Within r2SCAN meta-GGA, a neutral Ga vacancy (10-fold site) in V5Ga3 (Fmmm) (32-atom cell) is found to have a D(E) averaged from about 0.4 eV below to about 0.4 eV above E_F of 0.683 states/eV per atom. Within DFT (PBEsol), a substitutional Hf impurity at the Nb site (HfNb) in ordered Ta₀.₅Nb₀.₅ (Fd3̄m, No. 227) (sublattice concentration 1/16) is found to have a D(E) averaged from about 0.4 eV below to about 0.4 eV above E_F of 1.380 states/eV per atom. Within HSE12, a neutral Si vacancy (next to 4 Ge, 1 Mo, 1 Si and 4 W) in WMoGeSi3 (P4/mmm) (48-atom cell) is found to have a D(E) averaged from about 0.4 eV below to about 0.4 eV above E_F of 0.197 states/eV per atom. Within vdW-DF, Sr₂VNbO₆ (C2/m, No. 12) (spin polarization neglected) is found to have a D(E) averaged from about 0.4 eV below to about 0.4 eV above E_F of 0.426 states/eV per atom. Within HSE06 hybrid DFT, Sn substituting for Si in Sc3SiC (Pm-3m) (1 in 7) is found to have a D(E) averaged from about 0.4 eV below to about 0.4 eV above E_F of 0.378 states/eV per atom. Sc₂Pt₃Sn (P3̄m1, No. 164) was studied in DFT (PBEsol), where its D(E) averaged from about 0.4 eV below to about 0.4 eV above E_F equals 0.485 states/eV per atom, its shear modulus (VRH average) equals 26.55 GPa, its Young's modulus E in the Hill approximation equals 75.24 GPa, its stiffness matrix element C11 equals 224.5 GPa, its stiffness matrix element C12 equals 134.3 GPa and its stiffness matrix element C13 equals 110.0 GPa. Y₂GaSnGe (P2₁/m, No. 11) was studied in HSE06 hybrid DFT, where its D(E) averaged from about 0.4 eV below to about 0.4 eV above E_F equals 0.402 states/eV per atom. ordered W₀.₅Mo₀.₅P₁.₂₅As₀.₇₅ (Cm, No. 8) (at 6 GPa) was studied in MS1, where its D(E) averaged from about 0.4 eV below to about 0.4 eV above E_F equals 0.188 states/eV per atom. A substitutional Ge impurity at the In site (GeIn) in Cu3Au-type Ni₃In (12.5% Ge substitution) was studied in DFT (PBEsol), where its D(E) averaged from about 0.4 eV below to about 0.4 eV above E_F equals 1.103 states/eV per atom, its spin polarisation near the Fermi level equals -26.07 %, its net spin magnetization integrated over the cell equals 5.004 Bohr magnetons and its maximum local spin moment equals 0.243 Bohr magnetons. In₂B₄PSb₅ (P3m1, No. 156) (-0.75% biaxial strain parallel to (0001)) was studied in r²SCAN+rVV10, where its D(E) averaged from about 0.4 eV below to about 0.4 eV above E_F equals 0.303 states/eV per atom and its avg. in-plane stress (+ = tension) equals -0.054 GPa. A substitutional In impurity at the Ag site (InAg) in AgCuAu₂Sn₂ (C2/m, No. 12) (sublattice concentration 1/6) was studied in r2SCAN meta-GGA, where its D(E) averaged from about 0.4 eV below to about 0.4 eV above E_F equals 0.309 states/eV per atom. Ba2Pd3P3 (Immm) (on the lattice of Ba2Pd3As3) was studied in vdW-DF3-opt1, where its D(E) averaged from about 0.4 eV below to about 0.4 eV above E_F equals 0.415 states/eV per atom. Y4PtNi3 (I4/mmm) was studied in r2SCAN meta-GGA, where its D(E) averaged from about 0.4 eV below to about 0.4 eV above E_F equals 0.630 states/eV per atom. A substitutional Ti impurity at the Sc site (TiSc) (next to 6 Cl) in Sc₇BCl₁₂ (R3̄, No. 148) (sublattice concentration 1/14) was studied in HSE06 hybrid DFT (remark: doubtful: the cells may be in different spin or electronic states, so their differences needn't come from the stated change), where its D(E) averaged from about 0.4 eV below to about 0.4 eV above E_F equals 0.087 states/eV per atom, its spin polarisation near the Fermi level equals 0.90 % and its net spin magnetization integrated over the cell equals 3 Bohr magnetons. Within DFT (PBEsol), a substitutional S impurity at the C site (SC) in Sc₃C₂ (P3̄m1, No. 164) (sublattice concentration 1/14) is found to have a D(E) averaged from about 0.4 eV below to about 0.4 eV above E_F of 0.492 states/eV per atom. A substitutional Ga impurity at the Au site (GaAu) (site 1 of 2) in YAu₃ (Pmmn, No. 59) (sublattice concentration 1/24) was studied in r²SCAN+SOC, where its D(E) averaged from about 0.4 eV below to about 0.4 eV above E_F equals 0.353 states/eV per atom. Within DFT (PBEsol), CoNiAgSb4 (C2/m) (-0.5% biaxial strain in the (010) plane) is found to have a D(E) averaged from about 0.4 eV below to about 0.4 eV above E_F of 0.531 states/eV per atom, a strain-induced change in total energy of 0.290 meV per atom and an avg. in-plane stress (+ = tension) of -0.505 GPa. Within DFT (PBEsol), Sc6AsS5 (C2/m) is found to have a D(E) averaged from about 0.4 eV below to about 0.4 eV above E_F of 0.468 states/eV per atom. W₂VSnS₈ (P3m1, No. 156) was studied in r²SCAN+rVV10, where its D(E) averaged from about 0.4 eV below to about 0.4 eV above E_F equals 0.355 states/eV per atom, its spin polarisation near the Fermi level equals 39.74 % and its maximum local spin moment equals 1.285 Bohr magnetons. Within DFT-LDA, Sr₃Pd₃Ga₂Sn (Amm2, No. 38) (remark: doubtful: the cells may differ in a second way, such as a distortion that only some of them made, so their differences needn't come from the stated change) is found to have a D(E) averaged from about 0.4 eV below to about 0.4 eV above E_F of 0.486 states/eV per atom. Within DFT-LDA, Y₂Fe₂BC (Imma, No. 74) is found to have a D(E) averaged from about 0.4 eV below to about 0.4 eV above E_F of 0.954 states/eV per atom. A substitutional Cu impurity at the Ni site (CuNi) (site 3 of 3) in MnFe₄Pt₂Ni₃ (P4mm, No. 99) (16.7% Cu substitution) was studied in r²SCAN+rVV10, where its D(E) averaged from about 0.4 eV below to about 0.4 eV above E_F equals 0.649 states/eV per atom, its spin polarisation near the Fermi level equals -56.71 %, its net spin magnetization integrated over the cell equals 37.16 Bohr magnetons and its maximum local spin moment equals 3.702 Bohr magnetons. Within HSE06 hybrid DFT, Gd₃ZrO (P4̄m2, No. 115) (-1.5% uniaxial deformation along [001]) is found to have a D(E) averaged from about 0.4 eV below to about 0.4 eV above E_F of 0.662 states/eV per atom, a maximum local spin moment of 7.152 Bohr magnetons, a strain-induced change in total energy of 1.456 meV per atom and a stress along the uniaxial loading direction (positive for tension) of -1.338 GPa. Within r²SCAN+D3(BJ), NbTe₃Se₈ (C2/m, No. 12) is found to have a D(E) averaged from about 0.4 eV below to about 0.4 eV above E_F of 0.383 states/eV per atom and a highest phonon frequency at q = 0 for the cell used in the calculation of 224.5 cm^-1. Within DFT (PBEsol), a substitutional Al impurity at the Ga site (AlGa) in Mo₂Ga₂C (P6₃/mmc, No. 194) (sublattice concentration 1/16) is found to have a D(E) averaged from about 0.4 eV below to about 0.4 eV above E_F of 0.412 states/eV per atom. Within SCAN+rVV10, AgCrTeF2 (P4/mmm) (spins parallel) is found to have a D(E) averaged from about 0.4 eV below to about 0.4 eV above E_F of 0.195 states/eV per atom, a spin polarisation near the Fermi level of 51.81 % and a maximum local spin moment of 3.298 Bohr magnetons. A substitutional Si impurity at the C site (SiC) in YMn₂Al₂C (P4/mmm, No. 123) (sublattice concentration 1/4) was studied in r2SCAN meta-GGA, where its D(E) averaged from about 0.4 eV below to about 0.4 eV above E_F equals 0.446 states/eV per atom, its spin polarisation near the Fermi level equals -20.59 %, its net spin magnetization integrated over the cell equals 7.824 Bohr magnetons and its maximum local spin moment equals 2.102 Bohr magnetons. Within r2SCAN meta-GGA, a neutral Pt monovacancy (VPt) (site 3 of 5) in NbMnPt₁₄ (P4/mmm, No. 123) (32-atom supercell) is found to have a D(E) averaged from about 0.4 eV below to about 0.4 eV above E_F of 1.028 states/eV per atom, a spin polarisation near the Fermi level of 5.62 % and a maximum local spin moment of 4.177 Bohr magnetons. Pt4Ag2InGa (P4/mmm) (-1% biaxial strain in the (001) plane) was studied in r2SCAN meta-GGA, where its D(E) averaged from about 0.4 eV below to about 0.4 eV above E_F equals 0.272 states/eV per atom, its strain-induced change in total energy equals 1.967 meV per atom and its avg. in-plane stress (+ = tension) equals -1.805 GPa. Mg₈NiRh₃ (C2/m, No. 12) was studied in r2SCAN meta-GGA, where its D(E) averaged from about 0.4 eV below to about 0.4 eV above E_F equals 0.320 states/eV per atom, its highest phonon frequency at q = 0 for the cell used in the calculation equals 327.6 cm^-1 and its enthalpy of mixing ΔH_mix from the I4/mmm end members Mg₂Rh and Mg₂Ni equals -4.689 meV per atom. Within DFT (PBEsol), Se substituting for S in Zr2AgS4 (Fd-3m) (1 in 32) is found to have a D(E) averaged from about 0.4 eV below to about 0.4 eV above E_F of 0.393 states/eV per atom. Within DFT (PBEsol), Ba5SrLa2In8 (I4/mmm) (+1% biaxial strain in the (100) plane) is found to have a D(E) averaged from about 0.4 eV below to about 0.4 eV above E_F of 0.738 states/eV per atom, a strain-induced change in total energy of 1.627 meV per atom and an avg. in-plane stress (+ = tension) of 0.745 GPa.